When Ni6WO12 in R-3 is calculated with DFT (r2SCAN) (remark: another spin order may be lower), the total magnetic moment is 6.00 μB per formula unit.
When tetragonal Bi2LaMn2Sn in P4/nmm, No. 129 is calculated with r²SCAN+rVV10, the total spin moment per formula unit is 0.00 μB.
When tetragonal Ca2In2NSr2 in I41/amd, No. 141 is calculated with DFT (r2SCAN), the total spin moment is 0.00 μB/formula unit.
When orthorhombic Cd2In5Li9Rh4 in Pmm2, No. 25 is calculated with r²SCAN+rVV10, the total magnetic moment per formula unit is 0.00 μ_B.
When tetragonal CGdSn in P4/nmm, No. 129 is calculated with DFT (PBEsol) (remark: another spin order may be lower), the total spin moment per formula unit is 6.75 μB.
When orthorhombic Hg3O8Re2S2 in Cmce, No. 64 is calculated with hybrid DFT (HSE06), the magnetic moment is 0.00 μB per formula unit.
We ran DFT (r2SCAN) on hexagonal CaLaSi in P63/mmc, No. 194 and found that its magnetic moment is 0.00 μB/formula unit.
We ran HISS on FePdNi in I4mm (remark: doubtful: it relaxed to a cell whose proportions differ from the given one's by over 8%) and found that its magnetic moment is 4.66 μB/formula unit.